At the r2SCAN+rVV10 level, Tl₃Pu₂Br₈ (space group C2/m, No. 12) shows a unit cell volume of 938.6 Å³ and a number of atoms in the cell of 26.

At the r2SCAN+rVV10 level, CuMnP₂S₆ (space group C2, No. 5) shows a conventional cell volume (Z = 2) of 394.4 Å³ and a volume per atom of 19.72 Å³.

According to GGA-PBEsol, Na3As (space group P63/mmc) has a unit-cell volume (Z = 2) of 197.2 Å³.

According to GGA-PBEsol, BeCd₃Te₄ (space group I4̄2m, No. 121) has a volume of the conventional unit cell (Z = 2) of 489.5 Å³.

At the GGA-PBEsol level, MgZn₇S₈ (space group I4̄2m, No. 121) shows a cell volume V of 628.0 Å³ and a number of formula units Z of 2.

At the SevenNet-l3i5 (machine-learned potential) level, SrLaCu₂Ga₁₂ (space group I4/mmm, No. 139) shows a unit cell volume of 619.6 Å³ and a number of formula units Z of 2.

According to PBE+U, MnZnCr₃O₈ (space group P6₃mc, No. 186) has a volume of the conventional unit cell (26 atoms) of 290.2 Å³.

According to MS0, AgHg2TlSe2S2 (space group Cm) has a unit cell volume (16 atoms) of 439.8 Å³.

At the MACE-MPA-0 (machine-learned potential) level, CdZnO₂ (space group Cmc2₁, No. 36) shows a unit cell volume of 216.5 Å³ and a number of formula units Z of 4.

According to GGA-PBEsol, YGaN2 (space group P3m1) has a volume of the conventional unit cell (4 atoms) of 58.44 Å³.

According to r2SCAN+rVV10, Al₇Sb₂Te₈ (space group P1, No. 1) has a cell volume (34 atoms) of 1073 Å³.

At the r²SCAN level, MgTiCo₂ (space group P4/mmm, No. 123) shows a volume of the unit cell (Z = 1) of 52.60 Å³ and a volume per atom of 13.15 Å³.

According to PET-OMAD-S+D3(BJ) (machine-learned potential), B₂NP (space group P6̄m2, No. 187) has a cell volume V (4 atoms) of 52.55 Å³.

At the PET-MAD-S 1.6 (machine-learned potential) level, Zr₃Al (space group Pm3̄m, No. 221) shows a cell volume V (4 atoms) of 84.88 Å³.

At the rigid-ion Morse (force field) level, SiO₂ (space group C2/c, No. 15) (remark: doubtful: it relaxed to a cell whose proportions differ from the given one's by over 8%) shows a unit-cell volume of 318.5 Å³ and a number of formula units Z of 8.

According to HSE12s, Hg₄SnPb₃S₄ (space group P3m1, No. 156) (remark: doubtful: it relaxed to a cell whose proportions differ from the given one's by over 8%) has a conventional cell volume (12 atoms) of 352.2 Å³.

At the GGA-PBEsol level, InAlN₂ (space group P4̄m2, No. 115) shows a cell volume V of 51.08 Å³, a number of atoms in the cell of 4 and a volume per atom of 12.77 Å³.

At the rigid-ion Morse (force field) level, wurtzite MgO shows a volume of the conventional unit cell of 48.24 Å³ and a number of formula units Z of 2.

At the r2SCAN+rVV10 level, Sc₅HfMn₄ (space group P4/mmm, No. 123) shows a unit cell volume (Z = 1) of 200.3 Å³.

At the HSE03 level, La₂Ir₂Ni (space group C2/m, No. 12) shows a volume of the unit cell of 208.7 Å³ and a number of formula units Z of 2.

According to GGA-PBEsol, AgCuHgGeTe₄ (space group I4̄, No. 82) has a cell volume V of 473.1 Å³ and a number of formula units Z of 2.

According to GGA-PBEsol, NbN (space group Fm3̄m, No. 225) has a volume of the conventional unit cell of 84.00 Å³, a number of atoms in the cell of 8 and a volume per atom of 10.50 Å³.

According to GGA-PBEsol, W₄Rh₅Zn (space group P4/mmm, No. 123) has a unit-cell volume of 141.9 Å³ and a number of formula units Z of 1.

At the r2SCAN+rVV10 level, VSi (space group P2₁3, No. 198) shows a conventional cell volume of 104.0 Å³ and a number of atoms in the cell of 8.